Task: estimate the r2SCAN+rVV10 result for SrScSb (P4/nmm).
Answer: crystal density 4.72 g/cm³, E_coh 3.94 eV/atom and total DOS at the Fermi energy 0.618 per eV per atom

Task: estimate the PBE result for CrPtSb (F-43m).
Answer: crystal density 10.18 g/cm³, E_hull (compound itself excluded from the hull) 205 meV atom⁻¹, E_coh 4.26 eV/atom and total DOS at the Fermi energy 0.71 per eV per atom

Task: estimate the r2SCAN result for ErIrSn (P-62m).
Answer: crystal density 12.85 g/cm³, E_hull (compound itself excluded from the hull) -92 meV atom⁻¹ and total DOS at the Fermi energy 0.59 per eV per atom

Task: estimate the PBEsol result for MgPtIn (F-43m).
Answer: crystal density 8.89 g/cm³ and total DOS at the Fermi energy 0.45 per eV per atom

Task: estimate the r2SCAN result for Ba2ZnO3 (Cmcm).
Answer: crystal density 5.92 g/cm³, E_hull (compound itself excluded from the hull) 56 meV atom⁻¹ and E_coh 4.75 eV/atom

Task: estimate the r2SCAN+rVV10 result for K3AgAu2Bi2 (Pm).
Answer: crystal density 6.48 g/cm³, E_hull (compound itself excluded from the hull) 92 meV atom⁻¹ and E_coh 2.63 eV/atom

Task: estimate the r2SCAN result for LaCoRuAs2 (Cccm).
Answer: crystal density 8.14 g/cm³, E_hull (compound itself excluded from the hull) 78 meV atom⁻¹, E_coh 4.93 eV/atom and total DOS at the Fermi energy 0.49 per eV per atom

Q: What does r2SCAN give for chlorate of potash (KClO3) (Pnma)?
A: The crystal density is 2.39 g/cm³, the E_hull (compound itself excluded from the hull) is 105 meV atom⁻¹ and the E_coh is 2.94 eV/atom.
In the lab, KClO3 (monoclinic, P21/m) shows a density of 2.338 g/cm³ (293 K).

Q: What does PBEsol give for sodium metaborate (NaBO2) (P21/c)?
A: The crystal density is 2.44 g/cm³.
Experimentally, NaBO2 (R-3c) has a density of 2464 kg/m³ (298 K).

Task: estimate the r2SCAN+D4 result for Ac2Te3Cl (P21/c).
Answer: crystal density 7.38 g/cm³ and E_hull (compound itself excluded from the hull) 4 meV atom⁻¹

Task: estimate the r2SCAN result for NaCu2H3S2O10 (C2/m).
Answer: crystal density 3.52 g/cm³, E_hull (compound itself excluded from the hull) -7 meV atom⁻¹ and E_coh 4.12 eV/atom
In the lab, it shows a density of 3.487 g/cm³ (natrochalcite, calculated from X-ray cell).

Task: estimate the r2SCAN+rVV10 result for KNaSn (P63/mmc).
Answer: crystal density 3.22 g/cm³, E_hull (compound itself excluded from the hull) 156 meV atom⁻¹, E_coh 1.96 eV/atom and total DOS at the Fermi energy 0.57 per eV per atom

Task: estimate the r2SCAN+rVV10 result for Ba2SbI (R-3m).
Answer: crystal density 4.81 g/cm³ and E_coh 3.85 eV/atom

Q: What does r2SCAN give for ScBeSi (P63/mmc)?
A: The crystal density is 3.02 g/cm³, the E_coh is 4.80 eV/atom and the total DOS at the Fermi energy is 0.42 per eV per atom.

Q: What does r2SCAN+rVV10 give for Mg2V3O6 (C2/m)?
A: The crystal density is 4.59 g/cm³, the E_hull (compound itself excluded from the hull) is 36 meV atom⁻¹ and the E_coh is 5.95 eV/atom.

Task: estimate the r2SCAN result for PdAuSn2 (Pmma).
Answer: crystal density 10.48 g/cm³, E_hull (compound itself excluded from the hull) 14 meV atom⁻¹, E_coh 3.79 eV/atom and total DOS at the Fermi energy 0.35 per eV per atom

Q: What does PBE give for nickel (Ni) (Fm-3m)?
A: The crystal density is 8.95 g/cm³, the E_hull (compound itself excluded from the hull) is 0 meV atom⁻¹, the E_coh is 4.76 eV/atom and the total DOS at the Fermi energy is 1.70 per eV per atom.
Experimentally, it has a density of 8.9 g/cm³ (fibre) and a cohesive energy of 4.46 eV per atom (heat of atomization).

Q: What does r2SCAN+rVV10 give for Ta7HgS2 (P4/mmm)?
A: The crystal density is 13.69 g/cm³, the E_hull (compound itself excluded from the hull) is 39 meV atom⁻¹, the E_coh is 6.94 eV/atom and the total DOS at the Fermi energy is 0.58 per eV per atom.

Q: What does r2SCAN give for lithium aluminum oxide (LiAlO2) (P4/nmm)?
A: The crystal density is 3.35 g/cm³ and the E_coh is 5.35 eV/atom.
In experiments on LiAlO2 (γ, P41212), the density is 2.605 g/cm³.

Q: What does PBE give for CsTlI4 (P6222)?
A: The crystal density is 3.09 g/cm³, the E_hull (compound itself excluded from the hull) is 48 meV atom⁻¹ and the E_coh is 2.07 eV/atom.

Q: What does r2SCAN+rVV10 give for SrY3As3 (P4/mmm)?
A: The crystal density is 4.80 g/cm³, the E_hull (compound itself excluded from the hull) is 52 meV atom⁻¹, the E_coh is 4.97 eV/atom and the total DOS at the Fermi energy is 0.33 per eV per atom.

Task: estimate the r2SCAN result for Ba2CuSbO6 (Fm-3m).
Answer: crystal density 7.01 g/cm³, E_coh 4.76 eV/atom and total DOS at the Fermi energy 0.05 per eV per atom

Task: estimate the r2SCAN+rVV10 result for HgSnBr2F4 (I-4m2).
Answer: crystal density 5.58 g/cm³, E_hull (compound itself excluded from the hull) 56 meV atom⁻¹ and E_coh 3.16 eV/atom

Task: estimate the PBE result for rubidium permanganate (RbMnO4) (I41/a).
Answer: crystal density 3.01 g/cm³, E_hull (compound itself excluded from the hull) 5 meV atom⁻¹ and E_coh 4.43 eV/atom
Measurements on RbMnO4 (Pnma) find a density of 3.24 g/cm³.